Simulation summary

ScLuO3 (I4/mcm) by SevenNet-0 (machine-learned potential) -> unit cell volume 263.2 Å³, number of formula units Z 4
Co3Ag2Cu (P3m1) by DFT-PBE -> unit cell volume (12 atoms) 162.1 Å³
CsH2N (Cm) by r²SCAN+D3(BJ) -> unit cell volume 143.5 Å³, number of formula units Z 2, volume per atom 17.93 Å³
Al4CuFe3 (P4/mmm) by DFT (r2SCAN) -> unit cell volume (Z = 1) 99.36 Å³, volume per atom 12.42 Å³
NaH2SI (Pmma) by DFT (r2SCAN) -> unit cell volume 243.0 Å³, number of atoms in the cell 10
zinc blende CZr by DFT-PBE -> unit cell volume (Z = 4) 132.0 Å³
Ba2Zn (I4/mmm) by rev-vdW-DF2 -> unit cell volume (Z = 2) 248.5 Å³
CuHg2AlTe4 (I-4) by r²SCAN+D3(BJ)-ATM -> unit cell volume (Z = 2) 490.8 Å³
BaBi2Mn2 (P-3m1) by SevenNet-0 (machine-learned potential) (remark: not the ground state) -> unit cell volume (Z = 1) 162.5 Å³, volume per atom 32.51 Å³
Zr3Hf3Ge2P (P-62m) by DFT (r2SCAN) -> unit cell volume (9 atoms) 172.3 Å³
SrCaCr2O8 (I-4m2) by PET-OMAD-S (machine-learned potential) -> unit cell volume 345.1 Å³, number of formula units Z 2, volume per atom 14.38 Å³
InKO6Te2 (Pnma) by DFT (r2SCAN) -> unit cell volume 651.6 Å³, number of formula units Z 4